Calculated properties

With r2SCAN, we obtain for Ta3Fe (Pm-3n) an atomic volume of 16.1 A^3/atom.